DFT results

At the r²SCAN level, PbTe (lead telluride) (P6$_{3}$/mmc) ((11$\bar{2}$0) in-plane biaxial strain of -2.4%) shows a lowest optical phonon frequency at Γ (imaginary shown as negative) of 22.56 cm^-1.

At the r2SCAN+rVV10 level, Si$_{0.58}$La$_{0.25}$Al$_{0.17}$O$_{0.804}$N$_{0.658}$ glass (remark: a learned potential made the glass; this method failed its lab check; its conductivities tend to be low) shows a κ$_{AF}$ at 600 K of 0.999 W m⁻¹ K⁻¹.

According to r²SCAN, Zr$_{5}$Ru$_{4}$In intermetallic (P4/mmm) has an interband ε$_{2}$ at 0.5 eV of 94, an interband ε$_{2}$ at 0.75 eV of 53, an interband ε$_{2}$ at 1 eV of 45, an interband ε$_{2}$ at 1.25 eV of 30, an interband ε$_{2}$ at 1.5 eV of 33 and an interband ε$_{2}$ at 2 eV of 25.

According to r2SCAN + SOC, holes in B3 In1 O6 (C2) has a maximum power factor divided by relaxation time at 300 K of 6.7 ×10¹⁰ W/(m K² s), a maximum power factor divided by relaxation time at 600 K of 12 ×10¹⁰ W/(m K² s) and a maximum power factor divided by relaxation time at 900 K of 14 ×10¹⁰ W/(m K² s).

According to HSE, the (100) surface of Cs3PtO4 (I4/mmm) (6.7 Å film) (remark: doubtful: it includes the strain energy of another functional's geometry) has a specific surface energy of 0.29 J/m².

According to HSE, an O$_\text{i}$ center in brannerite-type ZnV$_{2}$O$_{6}$ (remark: further charges may be stable) has a (2+/0) charge transition level above the VBM of 1.49 eV, a (2+/0) charge transition level below the CBM of 2.49 eV, a (0/2−) charge transition level above the VBM of 2.98 eV and a (0/2−) charge transition level below the CBM of 1.01 eV.

At the AM05 level, the (100) surface of PtAl3 (Pnma) (13.7 Å film) shows a work function φ of 4.11 eV.

According to MS-PBEl, Te (Pm-3m) (at 3 GPa) has a density of states within about 0.2 eV of the Fermi energy of 0.521 states/eV per atom, a mean magnitude of the group velocity on the Fermi surface of 16.62 10⁵ m/s, an intraband plasma frequency ω$_{p}$ (isotropic average) of 11.29 eV and a ρ$_{0λ}$ averaged over transport directions of 6.448 10⁻¹⁶ Ω m².

According to HSE, Hf$_{3}$TiO$_{8}$ (hafnium titanium oxide) (C2/m) has a calculated energy band gap of 4.19 eV.

According to r²SCAN, IrPt$_{2}$Zn$_{5}$ intermetallic (I4/mmm) has an absorption cross section per unit volume of a small sphere in water from 400 to 700 nm of 21 μm²/μm³ and an absorption cross section per unit volume of a small sphere in water from 700 to 1350 nm of 4.5 μm²/μm³.

At the r2SCAN with HSE06 band edges level, a Li$_\text{i}$ center in BeO (beryllium oxide) (P4$_{2}$/mnm) shows an unpaired-spin count for q = +1 of 0.00 and an unpaired-spin count for q = 0 of 1.

According to r²SCAN, CaMgPt$_{2}$Al intermetallic (I$\bar{4}$m2) has an average volume per atom of 19.4 Å³ per atom.